Calculated properties

- Y3MoO7 (C2221): r²SCAN+U electron DOS mass mde 0.74 m_0, effective DOS Nc (T = 300 K) 1.6e+19 cm⁻³, energy separation to the next conduction band of the same spin 0.41 eV, separation between the spin-up and spin-down conduction band minima 0.53 eV, hole effective mass mh* 2.9 m_0, density of states effective mass of holes 3.0 m_0
- rhombohedral ThUO4 (R-3m): r²SCAN+U electron DOS mass mde 11 m_0, effective DOS Nc (T = 300 K) 9.6e+20 cm⁻³, energy separation to the next conduction band of the same spin 0.44 eV, separation between the spin-up and spin-down conduction band minima 0.78 eV, hole effective mass mh* 5.7 m_0, density of states effective mass of holes 8.3 m_0
- HfMoO4 (I41/amd): r²SCAN+U electron DOS mass mde 2.3 m_0, effective DOS Nc (T = 300 K) 8.6e+19 cm⁻³, energy separation to the next conduction band of the same spin 0.00 eV, separation between the spin-up and spin-down conduction band minima 0.48 eV, hole effective mass mh* 2.0 m_0, density of states effective mass of holes 3.1 m_0
- rhombohedral Mg2ZnTeO6 (R3): r2SCAN electron DOS mass mde 0.38 m_0, effective DOS Nc (T = 300 K) 6e+18 cm⁻³, CB1–CB2 separation 4.36 eV, hole effective mass mh* 3.1 m_0, density of states effective mass of holes 5.1 m_0, VB effective density of states at 300 K 2.9e+20 cm⁻³
- KAc2TaO6 (C2/m): r2SCAN electron DOS mass mde 3.1 m_0, effective DOS Nc (T = 300 K) 1.4e+20 cm⁻³, CB1–CB2 separation 0.16 eV, hole effective mass mh* 4.9 m_0, density of states effective mass of holes 9.9 m_0, VB effective density of states at 300 K 7.8e+20 cm⁻³
- rhombohedral Cs2LiIn3F12 (R-3m): r2SCAN electron DOS mass mde 0.60 m_0, effective DOS Nc (T = 300 K) 1.2e+19 cm⁻³, CB1–CB2 separation 2.87 eV, hole effective mass mh* 20 m_0, density of states effective mass of holes 21 m_0, VB effective density of states at 300 K 2.4e+21 cm⁻³
- monoclinic Tl3TiCl7 (Cm): r²SCAN+rVV10 electron DOS mass mde 7.5 m_0, effective DOS Nc (T = 300 K) 5.2e+20 cm⁻³, CB1–CB2 separation 0.00 eV, hole effective mass mh* 1.7 m_0, density of states effective mass of holes 3.9 m_0, VB effective density of states at 300 K 2e+20 cm⁻³
- trigonal LaScMoO6 (P312): r2SCAN electron DOS mass mde 3.2 m_0, effective DOS Nc (T = 300 K) 1.4e+20 cm⁻³, CB1–CB2 separation 0.16 eV, hole effective mass mh* 2.7 m_0, density of states effective mass of holes 6.3 m_0, VB effective density of states at 300 K 4e+20 cm⁻³